r2SCAN gives monoclinic Y₆Ga₂O (#14) a magnetic moment of 0.4 μB/atom. r2SCAN+U gives tetragonal NiScAlO₄ (#91) a magnetic moment of 0.0 μB/atom. r2SCAN gives CsK2YNb2O8 (P-3m1) a magnetic moment of 0.0 μB/atom. r2SCAN+rVV10 predicts that triclinic C₂₈H₂₂Cl₂CuN₆O₂S₂ (#2) has a magnetic moment of 0.0 μB/atom. r2SCAN gives monoclinic Bi₃OsO₇ (#4) a magnetic moment of 0.0 μB/atom. r2SCAN predicts that orthorhombic Ca₅La (#38) has a magnetic moment of 0.1 μB/atom. r2SCAN predicts that hexagonal Ca₃MnN₃ (#176) has a magnetic moment of 0.0 μB/atom. r2SCAN gives tetragonal Ti₄MoCo₃ (#123) a magnetic moment of 0.3 μB/atom. r2SCAN+U+rVV10 predicts that KMn2InBr6 (C2/c) has a magnetic moment of 0.0 μB/atom. PBEsol gives orthorhombic TiWCrCo₅ (#38) a magnetic moment of 0.2 μB/atom. r2SCAN+rVV10 predicts that Cs2NpSnTe4 (P2/m) has a magnetic moment of 0.0 μB/atom. LDA+U predicts that tetragonal KNa₂NiO₂ (#139) has a magnetic moment of 0.2 μB/atom.